derived from diffusion Monte Carlo on cohesion (with LDA's fixed nodes) and from the RPA on formation and cohesion (on r²SCAN's orbitals) run on O7P2Si in R-3 finished: shortfall of the RPA's cohesive energy = 0.31 eV per atom